Computed values

Task: estimate the r2SCAN meta-GGA result for CrMg2B6 (P6/mmm).
Answer: magnetic moment 0.00 μB per formula unit

Q: What does r2SCAN meta-GGA give for CrAgLiO4 (Imma)?
A: The magnetic moment per formula unit is 0.00 μB.

Task: estimate the HSE06+D3 result for Al2ZnLiCsTe5 (P2221).
Answer: total magnetization per formula unit 0.00 μB

Q: What does r2SCAN+rVV10 give for In31OsTe16S32 (Cm) (remark: the magnetic order is undecided)?
A: The net moment is 1.00 μB/formula unit.

Task: estimate the PBE+U result for Al3Pd2Eu (P6/mmm).
Answer: net moment per formula unit 7.24 μB

Task: estimate the r2SCAN+U result for Cu2BiO4 (Imma) (remark: the magnetic order is undecided).
Answer: total spin moment per formula unit 0.97 μB

Q: What does r2SCAN+U give for CoSrO2 (I-42d)?
A: The total magnetic moment is 0.00 μB per formula unit.

Q: What does PBEsol+SOC give for AlCo2Ge (P4/mmm)?
A: The total spin moment per formula unit is 1.17 μB.

Task: estimate the r2SCAN meta-GGA result for CsTaN2 (I-42d).
Answer: magnetic moment per formula unit 0.00 μB

Q: What does GGA-PBEsol give for Ru3Ge7 (Im-3m)?
A: The total spin moment is 0.00 μB per formula unit.

Task: estimate the r2SCAN meta-GGA result for AlZn2Zr2 (Fdd2) (remark: the magnetic order is undecided).
Answer: total magnetic moment 0.8 μB per formula unit

Q: What does r2SCAN meta-GGA give for U4O4Te3 (I4/mmm)?
A: The magnetic moment per formula unit is 0.12 μB.

Task: estimate the r2SCAN meta-GGA result for HfMnZn2 (P21).
Answer: magnetic moment 2.8 μB per formula unit

Task: estimate the r2SCAN+U result for Fe9Mg3O16 (P1).
Answer: total magnetic moment 14.0 μB/formula unit

Task: estimate the r2SCAN meta-GGA result for GaZnLuO4 (P2/m).
Answer: magnetic moment 0.00 μB per formula unit

Task: estimate the r2SCAN+rVV10 result for LiNaCl2 (Fd-3m).
Answer: total magnetic moment 0.00 μB per formula unit

Task: estimate the vdW-DF-cx result for GeReS3 (P21/c).
Answer: net magnetic moment 0.00 μB per formula unit

Task: estimate the r2SCAN meta-GGA result for Cu12WZn2 (C2/m) (remark: another spin order may be lower).
Answer: magnetic moment 1.25 μB/formula unit

Q: What does PBEsol+SOC give for Co3Cr (I4/mmm) (remark: doubtful)?
A: The magnetic moment is 1.51 μB/formula unit.

Task: estimate the PBE+D3(BJ) result for Nb2WVS8 (P3m1) (remark: another spin order may be lower).
Answer: total magnetic moment 0.90 μB/formula unit

Q: What does GGA-PBEsol give for B2 FeCo?
A: The magnetic moment is 4.49 μB per formula unit.

Q: What does GGA-PBE give for Zr2ScON2 (I4/mmm)?
A: The total magnetic moment is 0.00 μB/formula unit.

Task: estimate the r2SCAN meta-GGA result for ZnIn4P4Te (R3m).
Answer: total magnetic moment 0.00 μB per formula unit

Task: estimate the PBE+U result for V2Ti7Na2O19 (C2/m) (remark: another spin order may be lower).
Answer: net moment 2.01 μB/formula unit